{"compound": "SrBiF₇", "space_group": "P2₁/m", "method": "r²SCAN", "electron band mass [m_e]": 0.99}
{"compound": "MnAlF₅", "space_group": "Cmcm", "method": "r2SCAN+U", "theoretical density [g/cm3]": 3.47, "energy relative to the most stable decomposition products [meV/atom]": 12, "measured": "MnAlF5 (Ama2): density 3.52 g/cm³ (pycnometry)"}
{"compound": "Tl₂Nb₂O₇ pyrochlore", "method": "HSE", "computed VBM–CBM gap [eV]": 0.00}
{"compound": "Y₃Ru₃Ga₈", "space_group": "C2/m", "system": "substitutional platinum impurity at the ruthenium site (PtRu) (4-fold site), sublattice concentration 1/6", "method": "r²SCAN", "electronic density of states near the Fermi level (within about 0.4 eV) [states/eV per atom]": 0.463}